PBE+U predicts that rutile NiF2 (P42/mnm) has a conventional cell volume (Z = 2) of 68.93 Å³.